DFT results

Li2HgSnSe4 [I-42m]; r2SCAN+rVV10; occupied Se 4p band center relative to the valence band maximum: -1.70 eV
Ce(SH)2Cl [P21/m]; DFT (r2SCAN); occupied S 3p band center relative to the valence band maximum: -3.33 eV; occupation n_3p per Cl atom: 5.4; occupied Cl 3p band center relative to the valence band maximum: -3.98 eV
K2Cu2PaS4 [C2/m]; DFT (r2SCAN); occupied Pa 5f band center relative to the valence band maximum: -2.11 eV; occupation n_3p per S atom: 4.8; occupied S 3p band center relative to the valence band maximum: -4.53 eV
RbGdTeSe [R3m]; r2SCAN+rVV10; occupied Te 5s band center relative to the valence band maximum: -9.81 eV; occupation n_5p per Te atom: 4.8; occupied Te 5p band center relative to the valence band maximum: -1.40 eV; occupation n_4p per Se atom: 4.9; occupied Se 4p band center relative to the valence band maximum: -2.07 eV
GaMo3S6 [Imm2]; DFT (r2SCAN); occupied S 3p band center relative to the valence band maximum: -3.92 eV
Na2ScNpTe4 [P2/m]; r2SCAN+rVV10; occupied Te 5s band center relative to the valence band maximum: -10.77 eV; occupation n_5p per Te atom: 4.8; occupied Te 5p band center relative to the valence band maximum: -2.37 eV
Rb2LiNpCl6 [C2/m]; r2SCAN+U; occupied Cl 3p band center relative to the valence band maximum: -3.20 eV
RbGaBr3 [P2_1/c]; r2SCAN+rVV10; occupied Br 4p band center relative to the valence band maximum: -1.91 eV